First-principles data

With r²SCAN+U+rVV10, we obtain for monoclinic Co(H₂PO₄)₂·2H₂O (P2₁/c, monoclinic) a 2p orbital population per O atom (occupied states) of 5.0 and a mean energy of the filled oxygen 2p states measured from the valence band edge of -4.02 eV. Calculations on Te 3d core-level photoemission in rhombohedral Bi₂GeTe₄ (R3̄m, rhombohedral) (reference: NiTe2, in space group 164) with r²SCAN yield a binding energy relative to the valence band maximum of 572.13 eV, a core-level ΔEb of -0.49 eV, an initial-state CLS of -0.82 eV and a final-state part of the XPS binding energy shift of 0.34 eV. With r²SCAN, we obtain for an orthorhombic Zr₃₆Ni₁₁BiN₁₂(001) slab (Pmm2, orthorhombic) a γ_surf of 2.08 J m⁻². With r²SCAN, we obtain for W6Mn6C (Fd-3m) a largest sphere-integrated spin magnetic moment of 2.51 μ_B, an average spin splitting in the highest 1 eV of occupied states of 0.057 eV, an average spin splitting within 1 eV above the conduction band minimum of 0.045 eV, a highest degree of spin polarisation of an electric current of 17 % and a stabilization energy of the best altermagnetic state over the best competing magnetic state of 11 meV per magnetic atom.